DFT results

Ba2AlGa3O8 (P3) was studied in r²SCAN, where its conventional cell volume equals 219.3 Å³ and its number of formula units Z equals 1.
Al3B5N8 (No. 25) was studied in LDA, where its unit-cell volume equals 153.5 Å³, its number of atoms in the cell equals 16 and its volume per atom equals 9.596 Å³.
Within r²SCAN, Ta3W2MoN4 (Amm2) is found to have a volume of the conventional unit cell (20 atoms) of 232.4 Å³.
Within r²SCAN, Sc2Co3Si (P63/mmc) is found to have a volume of the conventional unit cell (Z = 2) of 159.4 Å³.
NiSi2 (No. 225) was studied in GFN1-xTB (tight binding), where its cell volume equals 179.6 Å³ and its number of atoms in the cell equals 12.
Within r²SCAN, Pt3Hf3Ge2C (No. 119) is found to have a cell volume V of 330.0 Å³ and a number of atoms in the cell of 18.
Within GGA-PBE, Mg3AsBi (No. 6) is found to have a conventional cell volume (Z = 1) of 139.5 Å³ and a volume per atom of 27.91 Å³.
ZnHf2C (No. 194) was studied in r²SCAN, where its unit-cell volume (Z = 2) equals 130.2 Å³ and its volume per atom equals 16.28 Å³.
Within r²SCAN, Ge5Si (I-4m2) is found to have a unit cell volume (12 atoms) of 267.7 Å³ and a volume per atom of 22.31 Å³.
AuZr3N2 (P4/nmm) was studied in r²SCAN, where its unit cell volume (Z = 2) equals 175.8 Å³ and its volume per atom equals 14.65 Å³.
Pt3B (No. 8) was studied in r²SCAN, where its unit cell volume (Z = 4) equals 217.4 Å³.
Au2CdPd (No. 22) was studied in r²SCAN, where its unit cell volume (Z = 4) equals 275.3 Å³ and its volume per atom equals 17.21 Å³.
Within GGA-PBEsol, ZnCd4Te5 (No. 160) is found to have a conventional cell volume (hexagonal axes) of 988.4 Å³ and a number of formula units Z of 3.
Pu2Pa3O9 (No. 119) was studied in r2SCAN+U, where its conventional cell volume equals 408.5 Å³, its number of atoms in the cell equals 28 and its volume per atom equals 14.59 Å³.
Heusler Ni2ZrGa (Fm-3m) was studied in r²SCAN, where its unit cell volume (16 atoms) equals 222.9 Å³ and its volume per atom equals 13.93 Å³.
CoHfSi (No. 62) was studied in r²SCAN, where its unit cell volume (12 atoms) equals 172.0 Å³.
Within LDA, SrMg6Y (P4/mmm) is found to have a conventional cell volume (Z = 1) of 207.3 Å³ and a volume per atom of 25.92 Å³.
Within PET-OMAD-S (machine-learned potential), Ga2RuV5 (No. 115) is found to have a conventional cell volume of 104.8 Å³ and a number of formula units Z of 1.
B20 CoSi was studied in revPBE, where its unit-cell volume (8 atoms) equals 88.75 Å³ and its volume per atom equals 11.09 Å³.
Within rVV10, SnPbSe2Te (No. 160) is found to have a volume of the unit cell (hexagonal axes, 15 atoms) of 452.4 Å³ and a volume per atom of 30.16 Å³.
Within r2SCAN+D4, Ga2PAs (P3m1) is found to have a cell volume of 169.7 Å³, a number of formula units Z of 2 and a volume per atom of 21.21 Å³.
TmRuGe (Pnma) was studied in r²SCAN, where its unit-cell volume (Z = 4) equals 216.5 Å³ and its volume per atom equals 18.04 Å³.
Within GGA-PBEsol, In4Pt3IrSr2 (No. 115) is found to have a unit cell volume of 224.4 Å³, a number of atoms in the cell of 10 and a volume per atom of 22.44 Å³.
MoMnLiO4F (No. 15) was studied in r²SCAN, where its unit cell volume equals 844.2 Å³ and its number of atoms in the cell equals 64.
PbGe3Te4 (R3m) was studied in GGA-PBEsol, where its cell volume V (hexagonal axes) equals 693.4 Å³, its number of formula units Z equals 3 and its volume per atom equals 28.89 Å³.
Within r2SCAN+rVV10, HgAg2I4 (No. 111) is found to have a unit cell volume (7 atoms) of 256.5 Å³.
Within PET-OMat-S (machine-learned potential), Ti3N2O3 (No. 36) is found to have a cell volume (32 atoms) of 375.7 Å³.
Rh3Zr2Y (No. 123) was studied in HSE, where its unit cell volume equals 111.2 Å³, its number of atoms in the cell equals 6 and its volume per atom equals 18.53 Å³.
CaCu5-type Ni5La (No. 191) was studied in r2SCAN, at 300 K with vibrations, where its unit cell volume (6 atoms) equals 84.84 Å³.
ZnHgSeTe (No. 156) was studied in Stillinger-Weber (force field), where its unit cell volume equals 110.8 Å³, its number of atoms in the cell equals 4 and its volume per atom equals 27.69 Å³.
Within LDA, Ti4CN3 (No. 221) is found to have a cell volume of 73.68 Å³, a number of atoms in the cell of 8 and a volume per atom of 9.210 Å³.
Within GGA-PBE, Co2TaScSb2 (No. 122) is found to have a cell volume V (Z = 4) of 433.9 Å³.